Simulation summary

| Compound | Symmetry | Method | Result |
|---|---|---|---|
| BiNi2ScO6 | R3 | r²SCAN+U and HSE06 | maximum longitudinal piezoelectric stress coefficient 0.72 C/m²; maximum longitudinal piezoelectric strain constant 3.5 pC/N; largest shear piezoelectric modulus d 4.5 pC/N; magnitude of the hydrostatic piezoelectric strain constant 2.5 pC/N; max. longitudinal piezo voltage constant g 27.1 mV m/N; largest electromechanical coupling k_t² 1.7 % |
| Ag1 Au1 Ba1 Ge1 S4 | C2 | r²SCAN+rVV10 and r²SCAN | maximum longitudinal piezoelectric stress coefficient 0.21 C/m²; maximum longitudinal piezoelectric strain constant 11.3 pC/N; largest shear piezoelectric modulus d 26.2 pC/N; magnitude of the hydrostatic piezoelectric strain constant 0.3 pC/N; max. longitudinal piezo voltage constant g 98.5 mV m/N; largest electromechanical coupling k_t² 0.8 % |
| Ba2 Mg1 S5 Sn1 | Cmc2$_{1}$ | r²SCAN+rVV10 and r²SCAN | maximum longitudinal piezoelectric stress coefficient 0.43 C/m²; maximum longitudinal piezoelectric strain constant 9.8 pC/N; largest shear piezoelectric modulus d 21.3 pC/N; magnitude of the hydrostatic piezoelectric strain constant 4.0 pC/N; max. longitudinal piezo voltage constant g 82.0 mV m/N; largest electromechanical coupling k_t² 1.8 % |
| Al1 Pt2 Sb1 Zr2 | I$\bar{4}$2d | r²SCAN | maximum longitudinal piezoelectric stress coefficient 0.24 C/m²; maximum longitudinal piezoelectric strain constant 1.6 pC/N; largest shear piezoelectric modulus d 2.9 pC/N; magnitude of the hydrostatic piezoelectric strain constant 0.0 pC/N; max. longitudinal piezo voltage constant g 8.9 mV m/N; largest electromechanical coupling k_t² 0.1 % |
| selenium | C222$_{1}$ | r²SCAN+rVV10 and r²SCAN | maximum longitudinal piezoelectric stress coefficient 0.24 C/m²; maximum longitudinal piezoelectric strain constant 24.4 pC/N; magnitude of the hydrostatic piezoelectric strain constant 0.0 pC/N; max. longitudinal piezo voltage constant g 304 mV m/N; largest electromechanical coupling k_t² 3.3 %; maximum squared thickness-shear coupling factor 12.0 % |
| Zn7P10 | Fdd2 | r²SCAN | maximum longitudinal piezoelectric stress coefficient 0.51 C/m²; maximum longitudinal piezoelectric strain constant 7.2 pC/N; largest shear piezoelectric modulus d 8.0 pC/N; magnitude of the hydrostatic piezoelectric strain constant 3.5 pC/N; max. longitudinal piezo voltage constant g 45.2 mV m/N; largest electromechanical coupling k_t² 1.6 % |
| defect chalcopyrite zinc indium telluride | - | r²SCAN+rVV10 and r²SCAN | maximum longitudinal piezoelectric stress coefficient 0.16 C/m²; maximum longitudinal piezoelectric strain constant 3.5 pC/N; largest shear piezoelectric modulus d 6.6 pC/N; magnitude of the hydrostatic piezoelectric strain constant 0.0 pC/N; max. longitudinal piezo voltage constant g 33.7 mV m/N; largest electromechanical coupling k_t² 0.4 % |
| Al1 In1 Se4 Zn1 | I$\bar{4}$ | r²SCAN+rVV10 and r²SCAN | maximum longitudinal piezoelectric stress coefficient 0.23 C/m²; maximum longitudinal piezoelectric strain constant 3.7 pC/N; largest shear piezoelectric modulus d 8.3 pC/N; magnitude of the hydrostatic piezoelectric strain constant 0.0 pC/N; max. longitudinal piezo voltage constant g 44.8 mV m/N; largest electromechanical coupling k_t² 0.8 % |